Calculated properties

| Crystal | Space group | Theory | Result |
|---|---|---|---|
| PbCd3SeTe3 | Pmm2 | PBEsol | volume of the unit cell 282.6 Å³; number of formula units Z 1 |
| O4SiSn | No. 186 | rigid-ion Morse (force field) | volume of the unit cell (12 atoms) 270.4 Å³ |
| B4Ca2Ni3Ru3 | No. 44 | r2SCAN | volume of the unit cell 289.9 Å³; number of formula units Z 2 |
| MgSe3Te2Zn4 | No. 8 | HSE06 | volume of the unit cell 522.3 Å³; number of formula units Z 2 |
| NbTa6 | No. 148 | PBEsol | volume of the unit cell (hexagonal axes) 370.7 Å³; number of atoms in the cell 21 |
| GeHf2O8Si | No. 82 | PBEsol | volume of the unit cell 239.3 Å³; number of atoms in the cell 24 |
| Ga2Ge2La | No. 164 | MACE-MPA-0 (machine-learned potential) | volume of the unit cell 114.8 Å³; number of formula units Z 1 |
| As2B3In3N4 | No. 38 | rev-vdW-DF2 | volume of the unit cell 400.2 Å³; number of atoms in the cell 24 |
| Pb4Se2SnTe3 | No. 160 | HISS | volume of the unit cell (hexagonal axes, 30 atoms) 957.6 Å³ |
| K3TeO4Cl | P-43m | HSE06 | volume of the unit cell 212.8 Å³; number of atoms in the cell 9 |
| CuPt2Zn | No. 47 | r2SCAN | volume of the unit cell 55.56 Å³; number of formula units Z 1 |
| Al2Br8Hg | No. 12 | r²SCAN+rVV10 | volume of the unit cell 697.8 Å³; number of atoms in the cell 22 |
| GdO6RuSr2 | No. 14 | r2SCAN | volume of the unit cell (Z = 2) 278.4 Å³ |
| GaAl2N3 | Cm | r²SCANh | volume of the unit cell 255.8 Å³; number of atoms in the cell 24 |
| N2Na2O5 | No. 5 | PBEsol | volume of the unit cell (18 atoms) 236.3 Å³; volume per atom 13.13 Å³ |
| RuPdP | F-43m | PET-OMat-S (machine-learned potential) | volume of the unit cell (Z = 4) 175.1 Å³; volume per atom 14.59 Å³ |